Computed values

When K2CuCl in Cmcm is calculated with PET-MAD-S 1.6 (machine-learned potential), the lowest optical phonon frequency at Γ (imaginary shown as negative) is 43.91 cm^-1.